DFT results

crystal; symmetry; method; result
ZrTi6N7; C2/m; GFN1-xTB (tight binding); "unit-cell volume 258.8 Å³; number of formula units Z 2"
orthorhombic Al3In2N4Sb; Imm2, orthorhombic; DFT-PBEsol; "unit-cell volume 298.9 Å³; number of atoms in the cell 20"